Computed values

At the r2SCAN meta-GGA level, the (6 0 1) facet of Fe8Co2Si [No. 12] shows a surface energy of 2.44 J/m².
At the r2SCAN+rVV10 level, In2SiF6 [No. 69] shows a percent change of axes for 1 percent of volume (a) of 0.24, a percent change of axes for 1 percent of volume (b) of 0.16 and a percent change of axes for 1 percent of volume (c) of 0.60.
According to r2SCAN meta-GGA, the (1 1 0) facet of fluorite NpO2 (film thickness 9.4 Å) has a surface ionization energy of 2.93 eV.
At the r2SCAN meta-GGA level, Na2PtO3 [No. 70] (at a temperature of 300 K) shows a cubic forces at classical thermal displacements percent of harmonic of 16, a four phonon percent of heat carrying phonons scattering of 8 and a tunnelling percent of conductivity of 4.